| Crystal | Space group | Theory | Result |
|---|---|---|---|
| La2Ir4InGe3 | P-4m2 | DFT (r2SCAN) | bare intraband plasma frequency ħω_p 3.82 eV; lowest of the three principal unscreened plasma energies 2.97 eV; position of the lowest plasmon resonance 14.25 eV; opaque-surface solar absorptance α_sol 46 %; fraction of daylight transmitted by a 10-nm-thick film 26 %; width of the hyperbolic region 0.00 eV |
| BaPdInSn2 | I4mm, No. 107 | DFT (r2SCAN) | bare intraband plasma frequency ħω_p 4.00 eV; position of the lowest plasmon resonance 11.29 eV; LSPR quality factor −ε′/ε″ (λ = 633 nm) 0.27; opaque-surface solar absorptance α_sol 37 %; fraction of daylight transmitted by a 10-nm-thick film 33 %; width of the hyperbolic region 0.00 eV |
| BaSr2In6 | P6/mmm, No. 191 | DFT (r2SCAN) | bare intraband plasma frequency ħω_p 3.07 eV; lowest of the three principal unscreened plasma energies 2.97 eV; position of the lowest plasmon resonance 10.23 eV; LSPR quality factor −ε′/ε″ (λ = 633 nm) 0.39; opaque-surface solar absorptance α_sol 52 %; fraction of daylight transmitted by a 10-nm-thick film 38 % |
| EuCo2As2 | I4/mmm | DFT (r2SCAN) | bare intraband plasma frequency ħω_p 3.50 eV; lowest of the three principal unscreened plasma energies 3.29 eV; position of the lowest plasmon resonance 17.12 eV; LSPR quality factor −ε′/ε″ (λ = 633 nm) 0.07; opaque-surface solar absorptance α_sol 48 %; fraction of daylight transmitted by a 10-nm-thick film 36 % |
| Sr3Ti2NbO9 | P-3m1, No. 164 | r2SCAN+U | bare intraband plasma frequency ħω_p 2.95 eV; position of the lowest plasmon resonance 1.37 eV; transparency window width above the plasmon energy 2.69 eV; opaque-surface solar absorptance α_sol 70 %; fraction of daylight transmitted by a 10-nm-thick film 97 %; width of the hyperbolic region 0.00 eV |
| Mg5RhCu | Cmcm, No. 63 | DFT (r2SCAN) | bare intraband plasma frequency ħω_p 5.48 eV; lowest of the three principal unscreened plasma energies 4.56 eV; position of the lowest plasmon resonance 11.56 eV; LSPR quality factor −ε′/ε″ (λ = 633 nm) 0.68; opaque-surface solar absorptance α_sol 28 %; fraction of daylight transmitted by a 10-nm-thick film 29 % |
| Ti2Nb3Ru | P63/mmc, No. 194 | DFT (r2SCAN) | bare intraband plasma frequency ħω_p 3.12 eV; lowest of the three principal unscreened plasma energies 2.42 eV; position of the lowest plasmon resonance 18.25 eV; LSPR quality factor −ε′/ε″ (λ = 633 nm) 0.22; opaque-surface solar absorptance α_sol 36 %; fraction of daylight transmitted by a 10-nm-thick film 18 % |
| Hf2NiN | Cmcm, No. 63 | DFT (r2SCAN) | bare intraband plasma frequency ħω_p 3.98 eV; lowest of the three principal unscreened plasma energies 3.51 eV; position of the lowest plasmon resonance 16.36 eV; opaque-surface solar absorptance α_sol 47 %; fraction of daylight transmitted by a 10-nm-thick film 31 %; width of the hyperbolic region 0.00 eV |
| Ti3NiRu2 | P4/mmm, No. 123 | DFT (r2SCAN) | bare intraband plasma frequency ħω_p 3.11 eV; lowest of the three principal unscreened plasma energies 2.84 eV; position of the lowest plasmon resonance 13.22 eV; opaque-surface solar absorptance α_sol 45 %; fraction of daylight transmitted by a 10-nm-thick film 16 %; width of the hyperbolic region 0.00 eV |
| Ca2LaZn2Si2 | R-3m, No. 166 | r2SCAN+rVV10 | bare intraband plasma frequency ħω_p 2.45 eV; lowest of the three principal unscreened plasma energies 1.98 eV; position of the lowest plasmon resonance 12.47 eV; opaque-surface solar absorptance α_sol 53 %; fraction of daylight transmitted by a 10-nm-thick film 32 %; width of the hyperbolic region 0.00 eV |
| Sc3Ir | Immm | DFT (r2SCAN) | bare intraband plasma frequency ħω_p 4.20 eV; lowest of the three principal unscreened plasma energies 3.81 eV; position of the lowest plasmon resonance 13.38 eV; opaque-surface solar absorptance α_sol 46 %; fraction of daylight transmitted by a 10-nm-thick film 29 %; width of the hyperbolic region 0.00 eV |
| ScZnGa2 | P4/mmm, No. 123 | DFT (r2SCAN) | bare intraband plasma frequency ħω_p 5.94 eV; lowest of the three principal unscreened plasma energies 5.84 eV; position of the lowest plasmon resonance 14.39 eV; opaque-surface solar absorptance α_sol 37 %; fraction of daylight transmitted by a 10-nm-thick film 10 %; width of the hyperbolic region 0.00 eV |
| ScV2 | I4/mmm, No. 139 | DFT (r2SCAN) | bare intraband plasma frequency ħω_p 3.21 eV; lowest of the three principal unscreened plasma energies 2.86 eV; position of the lowest plasmon resonance 9.32 eV; opaque-surface solar absorptance α_sol 47 %; fraction of daylight transmitted by a 10-nm-thick film 18 %; width of the hyperbolic region 0.00 eV |
| V3WCr | C2/m, No. 12 | DFT (r2SCAN) | bare intraband plasma frequency ħω_p 6.20 eV; lowest of the three principal unscreened plasma energies 5.43 eV; position of the lowest plasmon resonance 11.74 eV; opaque-surface solar absorptance α_sol 36 %; fraction of daylight transmitted by a 10-nm-thick film 16 %; width of the hyperbolic region 0.00 eV |
| SrPdGe | I41md | DFT (r2SCAN) | bare intraband plasma frequency ħω_p 2.81 eV; lowest of the three principal unscreened plasma energies 2.75 eV; position of the lowest plasmon resonance 12.48 eV; LSPR quality factor −ε′/ε″ (λ = 633 nm) 0.29; opaque-surface solar absorptance α_sol 45 % |
| Sr2Cu3Ge5 | Ibam, No. 72 | DFT (r2SCAN) | bare intraband plasma frequency ħω_p 3.91 eV; lowest of the three principal unscreened plasma energies 3.14 eV; position of the lowest plasmon resonance 13.93 eV; LSPR quality factor −ε′/ε″ (λ = 633 nm) 0.03; opaque-surface solar absorptance α_sol 41 %; fraction of daylight transmitted by a 10-nm-thick film 28 % |